First-principles data

Formula; Space group; Method; Electrons per atom (filled shells, Fe 3d); Band centre from the valence band top (filled shells, Fe 3d) [eV]; Electrons per atom (filled shells, Sn 5s); Band centre from the valence band top (filled shells, Sn 5s) [eV]; Electrons per atom (filled shells, Sn 5p); Band centre from the valence band top (filled shells, Sn 5p) [eV]
FeSn2O2Cl2; C2/m; r2SCAN+U+rVV10; 6.2; -3.35; 1.7; -4.39; 1.1; -3.27